First-principles data

LiAg3S2 (Ibam); r2SCAN+rVV10; cell volume V (Z = 4): 500.2 Å³
fluorite-type tin dioxide (Fm3̄m, #225); PET-OMat-S (machine-learned potential); unit-cell volume (12 atoms): 136.5 Å³
alpha-cristobalite SiO2 (P41212); HSE06 hybrid DFT; unit cell volume: 182.1 Å³; number of formula units Z: 4
inverse perovskite Ba₃PbO (Pm3̄m, #221); WC; volume of the unit cell (Z = 1): 160.4 Å³
Sr₂MgS₃ (P3̄m1, #164); vdW-DF-C09; unit cell volume: 141.5 Å³; number of atoms in the cell: 6; volume per atom: 23.58 Å³
Zr₂Te (P3̄m1, #164); HSE06 hybrid DFT; volume of the conventional unit cell (3 atoms): 73.01 Å³; volume per atom: 24.34 Å³
ScPt2Zn (P4/mmm); PET-OMAD-S (machine-learned potential); unit cell volume (4 atoms): 62.37 Å³
ScAl₂CNO (R3̄m, #166); r2SCAN meta-GGA; cell volume V (hexagonal axes): 400.9 Å³; number of formula units Z: 6
Mg4Sb2Te (I-42d); r2SCAN+rVV10; volume of the conventional unit cell (28 atoms): 670.0 Å³
ordered Al₀.₂₅Ga₀.₇₅P₀.₇₅As₀.₂₅ (R3m, #160); DFT-LDA; volume of the unit cell (hexagonal axes, 24 atoms): 492.8 Å³; volume per atom: 20.53 Å³
SbB3P2As2 (P3m1); r2SCAN meta-GGA; conventional cell volume: 126.8 Å³; number of atoms in the cell: 8; volume per atom: 15.86 Å³
ReRh2 (Cmcm); vdW-DF3-opt1; volume of the conventional unit cell: 166.5 Å³; number of atoms in the cell: 12
Be₃HgTe₄ (P4̄3m, #215); DFT (PBEsol); volume of the conventional unit cell (Z = 1): 199.8 Å³
CsKRb₂Mg₄Bi₄ (I4mm, #107); DFT-LDA; cell volume V: 806.8 Å³; number of formula units Z: 2
indium(III) bromide (C2/m, #12); r2SCAN+D4; cell volume: 506.8 Å³; number of formula units Z: 4
wurtzite indium antimonide (P6₃mc, #186); DFT (PBEsol); unit cell volume (Z = 2): 138.5 Å³
W2Ru3Ni (Cm); HSE06 hybrid DFT; cell volume V (Z = 2): 165.4 Å³
GaSb3SeTe5 (Pm); rev-vdW-DF2; unit-cell volume (10 atoms): 317.3 Å³; volume per atom: 31.73 Å³
Li₂Mg (Cmcm, #63); SevenNet-0 (machine-learned potential); unit cell volume (Z = 4): 244.2 Å³
InLiO (P4/mmm, #123); DFT-LDA; volume of the unit cell (3 atoms): 37.99 Å³
Sn₃GeRuP₄ (P1, #1); DFT (PBEsol); unit cell volume: 185.9 Å³; number of formula units Z: 1
cadmium diarsenide (P2₁/c, #14); r2SCAN+rVV10; cell volume V (Z = 8): 649.0 Å³; volume per atom: 27.04 Å³
SrRu2Al9 (P6/mmm); r2SCAN meta-GGA; cell volume (12 atoms): 226.8 Å³
CoPt₂Si₆ (I4/mmm, #139); DFT (PBE); unit cell volume: 271.7 Å³; number of formula units Z: 2; volume per atom: 15.10 Å³
Pt2IBr3 (P1); PET-MAD-S 1.6 (machine-learned potential); unit cell volume (12 atoms): 365.2 Å³
SrCa3Lu8O16 (Pmc21); r2SCAN meta-GGA; conventional cell volume: 747.0 Å³; number of atoms in the cell: 56; volume per atom: 13.34 Å³
Mg₅CdZn₄Sn₂ (I4/mmm, #139); DFT (PBEsol); unit cell volume: 464.3 Å³; number of formula units Z: 2; volume per atom: 19.35 Å³
Co₃Pt₂Ni₃ (P4mm, #99); PET-OMat-S (machine-learned potential); unit cell volume (8 atoms): 96.96 Å³
Lu₂ScAlO₆ (R3̄, #148); SevenNet-l3i5 (machine-learned potential); unit cell volume (hexagonal axes, 30 atoms): 345.2 Å³
antifluorite sodium oxide; HSEsol; unit cell volume (Z = 4): 162.7 Å³
Hf₄AgCu (P4/mmm, #123); vdW-DF-cx; cell volume V (Z = 1): 114.1 Å³
Co₂CuAl₂ (I4/mmm, #139); DFT (PBEsol); unit cell volume: 118.3 Å³; number of atoms in the cell: 10